First-principles data

At the r2SCAN+rVV10 level, Nb2SeS3 in Pm shows a cell volume of 123.0 Å³ and a number of formula units Z of 1.

According to LDA, FeB-type TiSi in Pnma, no. 62 has a unit cell volume (Z = 4) of 113.7 Å³.

At the r2SCAN level, Au in Fm-3m, no. 225 shows a volume of the conventional unit cell (4 atoms) of 70.29 Å³.

At the r2SCAN level, fluorite-type CuAl2 shows a unit cell volume of 188.3 Å³ and a number of atoms in the cell of 12.

At the mBEEF level, NiTiNb2 in P4mm, no. 99 shows a unit cell volume of 62.29 Å³, a number of formula units Z of 1 and a volume per atom of 15.57 Å³.

According to r2SCAN+rVV10, SrRa2Br6 in I4/mmm, no. 139 has a unit cell volume of 681.3 Å³ and a number of formula units Z of 2.

At the SevenNet-l3i5+D3(BJ) (machine-learned potential) level, N-phase NbNaO3 shows a volume of the conventional unit cell (hexagonal axes, Z = 6) of 367.3 Å³ and a volume per atom of 12.24 Å³.

According to mBEEF, Mo3Si5C8 in P3m1, no. 156 has a cell volume V of 179.2 Å³, a number of atoms in the cell of 16 and a volume per atom of 11.20 Å³.